rVV10 gives C40H42 (P-1) a unit-cell volume of 724.4 Å³ and a number of formula units Z of 1.
rSCAN gives WC-type VN (P-6m2) a unit-cell volume of 17.01 Å³ and a number of formula units Z of 1.
r²SCAN+D4 predicts that Mg2Al2S3Te2 (P-3m1) has a unit-cell volume of 215.5 Å³, a number of formula units Z of 1 and a volume per atom of 23.94 Å³.
DFT-PBE predicts that NaBiZrTiO6 (Cm) has a unit-cell volume of 331.8 Å³ and a number of formula units Z of 2.
DFT-HSE06 gives TiAu2 (I4/mmm) a unit-cell volume of 101.7 Å³, a number of atoms in the cell of 6 and a volume per atom of 16.95 Å³.
DFT-PBEsol predicts that Ti3V3Pt2 (R32) has a unit-cell volume (hexagonal axes) of 345.1 Å³, a number of atoms in the cell of 24 and a volume per atom of 14.38 Å³.
PET-OMat-S (machine-learned potential) gives Y2Cr2C3 (C2/m) a unit-cell volume of 188.0 Å³, a number of atoms in the cell of 14 and a volume per atom of 13.43 Å³.
HSE06+D3 gives Cs4TaAsS3 (P1) a unit-cell volume of 626.4 Å³, a number of formula units Z of 2 and a volume per atom of 34.80 Å³.
DFT-r2SCAN predicts that MgZr3C (Pm-3m) has a unit-cell volume (Z = 1) of 97.12 Å³.
DFT-HSE06 predicts that La2NiAs (Pnma) has a unit-cell volume (Z = 4) of 396.0 Å³.
DFT-r2SCAN gives GdAg3 (Pmmn) a unit-cell volume (Z = 2) of 164.0 Å³.
DFT-HSE06 gives Mg3Zn2Cu (Cmmm) a unit-cell volume (12 atoms) of 206.2 Å³.
DFT-r2SCAN predicts that SrMg2F6 (Pnma) has a unit-cell volume of 457.6 Å³ and a number of formula units Z of 4.
rev-vdW-DF2 gives GeBiInTe4 (R3m) a unit-cell volume (hexagonal axes, Z = 3) of 658.9 Å³.
DFT-PBEsol predicts that In2B3AsSb4 (R3m) has a unit-cell volume (hexagonal axes, Z = 3) of 677.4 Å³.
DFT-r2SCAN predicts that Y2Ru2In (P4/mbm) has a unit-cell volume of 212.3 Å³ and a number of atoms in the cell of 10.
DFT (LDA) gives KInSe2 (I-42d) (remark: doubtful: it relaxed to a cell whose proportions differ from the given one's by over 8%) a unit-cell volume of 483.1 Å³ and a number of formula units Z of 4.
DFT-PBEsol predicts that Ta3RuN4 (P-6m2) has a unit-cell volume (Z = 1) of 84.55 Å³.
DFT-r2SCAN predicts that Ca2GdIn9 (I4/mmm) has a unit-cell volume of 1215 Å³ and a number of atoms in the cell of 48.
MACE-MPA-0+D3(BJ) (machine-learned potential) predicts that ZrPtS4 (P2/m) has a unit-cell volume of 121.7 Å³ and a number of formula units Z of 1.
r²SCAN+rVV10 gives NiIn2 (Fm-3m) a unit-cell volume (12 atoms) of 230.9 Å³ and a volume per atom of 19.24 Å³.
r²SCAN+rVV10+SOC gives Pb2ZnSSe2 (P3m1) a unit-cell volume (Z = 2) of 363.6 Å³.
optB86b-vdW predicts that rhombohedral Sb2Te3 has a unit-cell volume (hexagonal axes) of 489.0 Å³ and a number of formula units Z of 3.
DFT-r2SCAN predicts that W3Mo5 (Pmm2) has a unit-cell volume of 125.9 Å³ and a number of atoms in the cell of 8.